Simulation summary

Gd3InO6 (space group R-3, No. 148); r2SCAN, quasi-harmonic to first order; r²SCAN orientation-averaged coefficient of linear thermal expansion at 300 K: 6.4 10⁻⁶/K; average linear thermal expansion coefficient from 300 to 1000 K calculated with r2SCAN: 7.4 10⁻⁶/K; r2SCAN Grüneisen parameter γ at 300 K: 1.21; (∂P/∂T)_V at 300 K (r2SCAN): 2.75 MPa/K